Calculated properties

At the DFT-PBEsol level, intermetallic RhAgCu₂ in No. 156 shows a unit-cell volume (Z = 1) of 53.49 Å³.
According to PET-OMat-S (machine-learned potential), Ga₂AlSb₃ (gallium aluminum antimonide) in No. 44 has a unit-cell volume (12 atoms) of 361.1 Å³.
According to DFT (r2SCAN), AgCuTl₂Te₄ (silver copper thallium telluride) in No. 82 has a unit-cell volume (Z = 2) of 533.5 Å³.
At the rVV10 level, AuBrCl in No. 11 shows a unit-cell volume of 164.5 Å³ and a number of formula units Z of 2.
At the DFT (r2SCAN) level, NbRh2Al5 in Cm shows a unit-cell volume of 239.5 Å³ and a number of atoms in the cell of 16.
At the DFT-PBEsol level, intermetallic VCr₃ in No. 225 shows a unit-cell volume of 183.9 Å³, a number of atoms in the cell of 16 and a volume per atom of 11.49 Å³.
According to DFT-PBEsol, Ti₃PdSi₄ (titanium palladium silicide) in No. 6 has a unit-cell volume (Z = 1) of 116.5 Å³.
According to r²SCAN-L, tetragonal YNbO4 in I41/a has a unit-cell volume of 296.9 Å³ and a number of formula units Z of 4.
At the DFT (r2SCAN) level, intermetallic ThPt₂Zn₄ in No. 139 shows a unit-cell volume (14 atoms) of 232.7 Å³.
According to DFT (r2SCAN), GaAlP2 in Cm has a unit-cell volume (16 atoms) of 341.6 Å³.
At the DFT-PBEsol level, TaAg2 in Cmcm shows a unit-cell volume (Z = 4) of 201.8 Å³.
At the r²SCAN+rVV10 level, LaBiSbO₆ in No. 14 shows a unit-cell volume (72 atoms) of 998.6 Å³.
At the hybrid DFT (HSE06) level, HfTiIr4Ga2 in Cmmm shows a unit-cell volume of 238.1 Å³ and a number of formula units Z of 2.
According to GAM, AsInO₃ in No. 62 has a unit-cell volume of 267.5 Å³ and a number of formula units Z of 4.
At the DFT (r2SCAN) level, rubidium tungstate (Rb₂WO₄) in No. 12 shows a unit-cell volume of 572.0 Å³ and a number of atoms in the cell of 28.
According to DFT-PBEsol, intermetallic Pd₅Sn in No. 12 has a unit-cell volume of 183.1 Å³ and a number of atoms in the cell of 12.
According to DFT (r2SCAN), intermetallic Fe₅Co₃ in No. 229 has a unit-cell volume (16 atoms) of 182.6 Å³.
According to r²SCAN+rVV10, AgAlBr4 in P-42c has a unit-cell volume of 381.7 Å³, a number of formula units Z of 2 and a volume per atom of 31.81 Å³.
At the DFT-PBEsol level, B2 ZrRu shows a unit-cell volume (2 atoms) of 33.75 Å³ and a volume per atom of 16.88 Å³.
According to CHGNet 0.3.0 (machine-learned potential), RuO2 in P42/mnm has a unit-cell volume of 64.54 Å³ and a number of atoms in the cell of 6.
According to r²SCAN+rVV10, Nb₃SeICl₆ in No. 156 has a unit-cell volume of 266.8 Å³ and a number of atoms in the cell of 11.
According to AM05, Nb₂S₅ (niobium sulfide) in No. 139 has a unit-cell volume (Z = 2) of 470.4 Å³ and a volume per atom of 33.60 Å³.
According to DFT-PBEsol, delta-WN in P-6m2 has a unit-cell volume of 20.20 Å³ and a number of formula units Z of 1.
At the DFT-PBEsol level, Rb2InGaS4 in P2/m shows a unit-cell volume of 187.4 Å³ and a number of atoms in the cell of 8.
According to BEEF-vdW, 3C-aluminum nitride has a unit-cell volume of 85.52 Å³ and a number of atoms in the cell of 8.
At the DFT (r2SCAN) level, intermetallic SrMgAl₃ in No. 119 shows a unit-cell volume (10 atoms) of 235.9 Å³ and a volume per atom of 23.59 Å³.
At the PET-OMat-S+D3(BJ) (machine-learned potential) level, AsNO in No. 145 shows a unit-cell volume of 118.3 Å³ and a number of atoms in the cell of 9.
According to DFT (r2SCAN), O3-cobalt dioxide has a unit-cell volume (hexagonal axes, 9 atoms) of 92.70 Å³ and a volume per atom of 10.30 Å³.
At the DFT (r2SCAN) level, Pr₂ZnNiO₆ (praseodymium zinc nickel oxide) in No. 14 shows a unit-cell volume of 227.8 Å³ and a number of atoms in the cell of 20.
According to HSE06+D3, Ba₃Lu₂Au₂O₅ (barium lutetium gold oxide) in No. 139 has a unit-cell volume (Z = 2) of 466.3 Å³ and a volume per atom of 19.43 Å³.
According to DFT-PBE, NdMo₂SiC in No. 63 has a unit-cell volume of 338.4 Å³ and a number of formula units Z of 4.
According to DFT-PBEsol, intermetallic CaLa₂Zn in No. 123 has a unit-cell volume of 125.6 Å³ and a number of formula units Z of 1.